Calculated properties

compound	space group	case	theory	bulk modulus [GPa]	experiment
NiCu2Co2	P-1	ordering with P-1 symmetry, 61% of pairs unlike	PBEsol	205	-
UO2	Fm-3m	-	BLYP	188	bulk modulus 212 GPa (cubic, 293 K, polycrystal average from single-crystal data)
NiZnSrF6	P-31c	-	r2SCAN+U	77	-
Sc4SiS3	I4/mmm	-	r²SCAN	97	-
Mg2BaP2	Fddd	-	r²SCAN	54	-
YLa2Sr3Te6	C2/m	-	r2SCAN+rVV10	49	-
low-temperature Ag7PS6 argyrodite	-	-	r²SCAN	49	-
MnTa4Si	P4/mcc	-	r²SCAN	207	-
Al3In2GaN2As4	Cm	-	PET-OMAD-S (machine-learned potential)	70	-
PdY2Te	Cmcm	-	r2SCAN+rVV10	73	-
MoW5V6	Immm	-	PET-MAD-S 1.6 (machine-learned potential)	204	-
ZnY3S2	Immm	-	r²SCAN	80	-
BeSc2B2C	P-6m2	-	r²SCAN	184	-
Ni2InGeO6	P1	-	r2SCAN+U	200	-
RuFeY2	I4/mmm	-	r²SCAN	89	-
Ir2Nd5	C2/c	-	r²SCAN	58	-
HfCeSrBaO6	P-1	-	r²SCAN	140	-
Rb5PdO2Te	P4/mmm	-	r2SCAN+rVV10	24	-
GaZn2IrBa	P4/mmm	-	r²SCAN	81	-
InFe4Sc	F-43m	-	r²SCAN	108	-
Sc3S2	R-3c	-	r²SCAN	92	-
Al4Mg19Ca6	F-43m	-	r²SCAN	37	-
InZnON	Pca21	-	r²SCAN	137	-
Ti3VFe4	P4/mmm	-	MACE-MPA-0 (machine-learned potential)	172	-